Simulation summary

PBE+D3(BJ) run on AuGaS2 in P4/nmm finished: cell volume = 140.4 Å³, number of atoms in the cell = 8
MS2 run on LiRuPb2 in Fm-3m finished: unit cell volume (Z = 4) = 300.5 Å³
DFT (PBE) run on Ti2NbCN2 in I4/mmm finished: unit cell volume (Z = 2) = 123.3 Å³
r2SCAN+rVV10 run on CsPaSe3 in P63/mmc finished: volume of the conventional unit cell = 707.0 Å³, number of formula units Z = 4, volume per atom = 35.35 Å³
DFT (r2SCAN) run on cubic K2LiAlH6 finished: unit cell volume = 470.0 Å³, number of formula units Z = 4, volume per atom = 11.75 Å³
r2SCAN+rVV10 run on Be in P63/mmc finished: unit cell volume = 78.90 Å³, number of atoms in the cell = 10
r2SCAN+U+rVV10 run on SrIn2CrBr6 in P-1 finished: unit cell volume = 328.3 Å³, number of atoms in the cell = 10
PW91 run on LaZnPO in P4/nmm finished: volume of the conventional unit cell (8 atoms) = 147.0 Å³
PET-OMat-S (machine-learned potential) run on Sc3BN4 in C2/m finished: cell volume V (16 atoms) = 166.4 Å³
r2SCAN+D4 run on In2STe2 in Imm2 finished: unit cell volume = 331.5 Å³, number of atoms in the cell = 10
DFT (PBE) run on La3Sn2I in C2/m finished: unit cell volume (24 atoms) = 862.1 Å³, volume per atom = 35.92 Å³
PET-OMat-S (machine-learned potential) run on Fe3CoAu2 in P3m1 finished: volume of the unit cell = 84.69 Å³, number of atoms in the cell = 6
MACE-MPA-0 (machine-learned potential) run on CaGeCO in P3m1 finished: conventional cell volume = 68.03 Å³, number of formula units Z = 1
r2SCAN+rVV10 run on Ba3Zn2Bi2Sb2 in C2/m finished: volume of the unit cell (18 atoms) = 611.3 Å³
PET-OMAD-S (machine-learned potential) run on Nb3Al5 in Pmmm finished: volume of the conventional unit cell = 128.4 Å³, number of formula units Z = 1, volume per atom = 16.05 Å³
DFT (PBEsol) run on B2 GdMg in Pm-3m finished: unit cell volume (2 atoms) = 54.01 Å³
DFT (r2SCAN) run on CsAlTe2 in C2/c finished: unit cell volume (16 atoms) = 674.7 Å³
DFT (r2SCAN) run on TiMnFe2Ir2Al2 in C2 finished: conventional cell volume (16 atoms) = 214.2 Å³, volume per atom = 13.39 Å³
DFT (r2SCAN) run on BaPtSbO6 in P312 finished: unit cell volume (Z = 1) = 140.9 Å³
DFT (LDA) run on Y2GaAl3N6 in P3m1 finished: unit cell volume = 123.0 Å³, number of formula units Z = 1, volume per atom = 10.25 Å³
vdW-DF3-opt2 run on laurite (RuS2) finished: unit cell volume (Z = 4) = 178.3 Å³
SevenNet-l3i5 (machine-learned potential) run on CsTaF3 in Pm-3m finished: unit-cell volume (Z = 1) = 83.36 Å³
DFT (PBEsol) run on CoAuSn in I4/mmm finished: conventional cell volume = 200.6 Å³, number of formula units Z = 4, volume per atom = 16.72 Å³
DFT (r2SCAN) run on Nb2Ni5Cu in P4/mmm finished: volume of the unit cell = 97.84 Å³, number of atoms in the cell = 8, volume per atom = 12.23 Å³